Within r2SCAN+D3(BJ)-ATM, a two-dimensional crystal of CuSO4 is found to have a max. atomic spin moment m_s of 0.670 μB.
hexagonal TiNiC (P-62m) was studied in r2SCAN+rVV10, where its volume equals 9.6 Å^3/atom.
Within a learned potential, harmonic, on a structure that the potential relaxed and DFT didn't, orthorhombic LaGaN2 (Pna2_1) is found to have a lowest zone-center optical phonon frequency (MLIP, imaginary shown as negative) of 59 cm-1, a highest zone-centre mode wavenumber from an ML force field neglecting LO/TO splitting of 683 cm-1, a lowest phonon frequency at cell-doubling wavevectors from a machine-learning potential (negative if imaginary) of 25 cm-1, a wavenumber of the largest imaginary mode from a machine-learned force field (written as negative, 0 if absent) of 0 cm-1, a highest phonon wavenumber calculated with a machine-learning force field of 689 cm-1 and a MLIP-predicted mean phonon wavenumber of 321 cm-1.
Within r2SCAN meta-GGA, AgPd2Rh3Se8 (R3m) is found to have a formation energy per atom of -0.42 eV per atom.
Within r2SCAN meta-GGA, Fe56Y20B24 metallic glass (remark: a learned potential made the glass) is found to have a volumetric mass density of 6.07 g/cm^3.
The (101) surface of AgCuIn2S4 (I-4) (ending in S over In, from the bulk band edges) was studied in HSE06 hybrid DFT, where its surface ionisation energy equals 6.17 eV.
a (10-10)-oriented rhombohedral Pd5Ni surface (R32) (6.7 Å film) was studied in GAM, where its calculated bandgap energy equals 0.00 eV.
triclinic SnW3(PO4)6 (P1) was studied in r2SCAN+U, where its elastic tensor component C24 equals 12.4 GPa, its elastic tensor component C25 equals -16.3 GPa, its elastic tensor component C26 equals 4.4 GPa, its elastic tensor component C34 equals 0.6 GPa, its elastic tensor component C35 equals -11.9 GPa and its elastic tensor component C36 equals 5.6 GPa.
tetragonal Mg3(AsO4)2 (I-4) was studied in r2SCAN shifted to the HSE06 gap, where its static refractive index n(0) equals 1.71, its optical dielectric constant equals 2.91, its refractive index at 589 nm equals 1.72, its birefringence in the long-wavelength limit equals 0.036, its birefringence at 589 nm equals 0.037 and its Abbe number equals 58.
Within r2SCAN meta-GGA, beta-Ca3N2 is found to have a Ca–N nearest-neighbor distance of 2.40 angstrom.
C8H16Mn3N6O16 (P-1) was studied in r2SCAN+U+rVV10, where its O–H nearest-neighbor distance equals 0.97 angstrom, its C–O nearest-neighbor distance equals 1.24 angstrom, its nearest-neighbour N–N distance equals 1.33 angstrom, its C–N nearest-neighbor distance equals 1.34 angstrom and its Mn–O nearest-neighbor distance equals 2.13 angstrom.
Experiment gives SiC (P63mc) a hole mass of 1 m_e (4H, density-of-states). 4H-SiC (P63mc) was studied in r2SCAN meta-GGA, where its harmonic mean of the directional hole effective masses equals 0.599 m0.
Within r2SCAN meta-GGA, trigonal Be3Zn3Se4Te2 (P3m1) is found to have a harmonic mean of the directional hole effective masses of 0.331 m0.
Within r2SCAN meta-GGA, BaCu2As2 (I4/mmm) is found to have a Cu–As nearest-neighbor distance of 2.45 angstrom and a Ba–As nearest-neighbor distance of 3.41 angstrom.
Within HSEsol, a (1 1 0)-oriented tetragonal Mn2Fe3Pt2Ni3 surface (P4mm) (7.3 Å film) (remark: not the ground state) is found to have a calculated bandgap energy of 0.00 eV.
Within r2SCAN meta-GGA, LaFe3Al9 (C2/m) is found to have an occupation n_3p per Al atom of 2.2 and an occupied Al 3p band center relative to the Fermi level of -3.95 eV.
Within r2SCAN meta-GGA, hexagonal Ca3IrIn3Ge2 (P-62m) is found to have a DOS at the Fermi level (SOC included) of 0.66 per eV per atom.
Within r2SCAN with spin–orbit coupling, electrons in BiZnO2F (P4mm) is found to have a thermopower at 600 K for a doping level of 1e+18 cm⁻³ of -491 uV/K, a thermopower at 600 K for a doping level of 1e+19 cm⁻³ of -295 uV/K and a thermopower at 600 K for a doping level of 1e+20 cm⁻³ of -116 uV/K.
Within PBEsol+DMFT, trigonal Hf3Pt2NiGe3 (P3m1) is found to have a calculated bandgap energy of 0.75 eV.
Within r2SCAN meta-GGA, brüggenite (Ca(IO3)2·H2O) is found to have a ratio of bulk to shear moduli (K/G) of 1.66, a v_l of 3.85 km/s, a transverse elastic wave velocity v_t of 2.23 km/s, a v_m of 2.47 km/s, a T_D of 311 K and a κ_L,min of 0.82 W m⁻¹ K⁻¹.
rhombohedral YAuS2 (R-3m) was studied in r2SCAN+rVV10 shifted to the HSE06 gap, where its refractive index at 589 nm (E ⊥ c) equals 2.36 and its index of refraction along c at a wavelength of 589 nm equals 2.71.
ZrSiC2 (P3m1) (-0.75% biaxial strain in the (0001) plane) was studied in MACE-MPA-0 (machine-learned potential), where its ΔE vs. the undeformed cell equals 0.965 meV atom⁻¹ and its direction-averaged in-plane stress σ_ip (positive for tension) equals -1.532 GPa.
Na2TlScBr6 (R3) was studied in r2SCAN+rVV10, where its electric field gradient V_zz at Tl equals 4.16 ×10²¹ V/m², its η of the EFG at Tl equals 0.00, its electric field gradient V_zz at Sc equals -0.17 ×10²¹ V/m², its η of the EFG at Sc equals 0.00, its absolute value of eQV_zz/h at the scandium nucleus equals 0.905 MHz and its highest Sc NQR frequency equals 0.194 MHz.
The B 1s photoelectron line of tetragonal Mn5SiB2 (I4/mcm) (reference: ZrB2, in space group 191) was studied in r2SCAN meta-GGA, where its core-electron binding energy (CEBE) measured from the Fermi level equals 187.53 eV, its core-level ΔE_b equals -0.37 eV, its initial-state contribution to the core-level shift equals -0.12 eV and its final-state relaxation component of ΔBE equals -0.25 eV.
Within r2SCAN meta-GGA, tetragonal NiRh5Al4 (P4/mmm) is found to have an interband part of Im ε(ω) at a photon energy of 0.5 eV of 32, an interband part of Im ε(ω) at a photon energy of 0.75 eV of 25, an interband part of Im ε(ω) at a photon energy of 1 eV of 31, an interband part of Im ε(ω) at a photon energy of 1.25 eV of 28, an interband part of Im ε(ω) at a photon energy of 1.5 eV of 27 and an interband part of Im ε(ω) at a photon energy of 2 eV of 23.
Within r2SCAN meta-GGA, orthorhombic Ta6NbIr (Cmmm) is found to have a nearest-neighbour Ta–Ta distance of 2.81 angstrom, a Ta–Ir nearest-neighbor distance of 2.82 angstrom and a Ta–Nb nearest-neighbor distance of 2.82 angstrom.
cubic Ag2Ir2O7 (Fd-3m) was studied in r2SCAN meta-GGA, where its μ_0M equals 0.074 T and its Fermi-level spin polarization equals 19 %.
In the lab, the interface of SrTiO3 with BiFeO3 shows a valence band offset of 1 eV (BiFeO3's edge is the higher). cubic SrTiO3 (110) with a rhombohedral BiFeO3 (11-20) overlayer was studied in r2SCAN+rVV10 with HSE06 band edges, where its valence band offset of the film with respect to the substrate equals 0.44 eV and its conduction band offset of the film with respect to the substrate equals 0.48 eV.
Within r2SCAN+rVV10, In8SbP7 (F-43m) is found to have a magnetic moment per atom of 0.00 μB per atom.
Mg14GaSn (Amm2) was studied in r2SCAN meta-GGA, where its Mg–Ga nearest-neighbor distance equals 3.07 angstrom, its nearest-neighbour Mg–Mg distance equals 3.09 angstrom and its Mg–Sn nearest-neighbor distance equals 3.09 angstrom.
tetragonal Ba2CuGa3Al4 (P-4m2) was studied in r2SCAN meta-GGA, where its lightness in the CIE L*a*b* color space equals 80, its CIE a* equals 0.00, its b* equals -1 and its colour coordinate C* (CIELAB) equals 1.
orthorhombic Ca4AuZn3 (Pmm2) was studied in r2SCAN meta-GGA, where its occupation n_5d per Au atom equals 9.8, its occupied Au 5d band center relative to the Fermi level equals -4.93 eV, its occupation n_3d per Zn atom equals 10 and its occupied Zn 3d band center relative to the Fermi level equals -7.41 eV.